At the MACE-MPA-0 (machine-learned potential) level, Sn2CuBi2Pd3 in Pmm2 shows a unit cell volume of 174.0 Å³, a number of formula units Z of 1 and a volume per atom of 21.75 Å³. According to DFT-r2SCAN, RhSm2Ca5 in R-3m has a volume of the unit cell (hexagonal axes, 48 atoms) of 1894 Å³ and a volume per atom of 39.45 Å³.